Computed values

According to DFT (r2SCAN), Ce4 N3 O1 in #65 has an E_above_hull of 0.0 meV atom⁻¹, a crystal binding energy relative to isolated atoms of 6.22 eV/atom, a DOS at the Fermi level of 0.53 per eV per atom, a Sommerfeld constant without mass enhancement of 10.00 mJ/(mol K²) and a crystal density of 7.87 g/cm3. At the PBEsol+DMFT level, Ge2 Nb2 Ta1 in #127 shows a linear specific heat coefficient γ of 7.275 mJ/(mol K²). At the DFT (r2SCAN) level, Pd8InSe2 in Cm shows an E_above_hull of 59 meV atom⁻¹, a crystal binding energy relative to isolated atoms of 3.94 eV/atom, a DOS at the Fermi level of 0.44 per eV per atom, a Sommerfeld constant without mass enhancement of 11.4 mJ/(mol K²) and a crystal density of 10.45 g/cm3. According to PBEsol+DMFT, HfTiNS in P-3m1 has a linear specific heat coefficient γ of 4.124 mJ/(mol K²). According to r2SCAN+U, Co1 Fe1 O12 Ta4 in #65 has a vibrational contribution to the entropy at 50 K of 29 J/(mol K), a vibrational contribution to the entropy at 100 K of 94 J/(mol K), a vibrational contribution to the entropy at 200 K of 236 J/(mol K), a vibrational contribution to the entropy at 298 K of 358 J/(mol K), a vibrational contribution to the entropy at 600 K of 628 J/(mol K) and a vibrational contribution to the entropy at 1000 K of 846 J/(mol K). At the DFT (r2SCAN) level, C1 Ca1 Ir1 Rh2 in #123 shows an E_above_hull of 84 meV atom⁻¹, a crystal binding energy relative to isolated atoms of 5.76 eV/atom, a DOS at the Fermi level of 0.68 per eV per atom, a Sommerfeld constant without mass enhancement of 8.05 mJ/(mol K²), a crystal density of 10.51 g/cm3 and a formation energy with SOC of -0.209 eV/atom. According to DFT (r2SCAN), Mo1 Nb2 Pd1 in #123 has an E_above_hull of 85 meV atom⁻¹, a crystal binding energy relative to isolated atoms of 5.80 eV/atom, a DOS at the Fermi level of 0.89 per eV per atom, a Sommerfeld constant without mass enhancement of 8.40 mJ/(mol K²) and a crystal density of 9.67 g/cm3. At the DFT (r2SCAN) level, Ba2 Pd5 Si4 in #64 shows an E_above_hull of 0.0 meV atom⁻¹, a crystal binding energy relative to isolated atoms of 4.69 eV/atom, a DOS at the Fermi level of 0.36 per eV per atom, a Sommerfeld constant without mass enhancement of 9.3 mJ/(mol K²) and a crystal density of 6.92 g/cm3.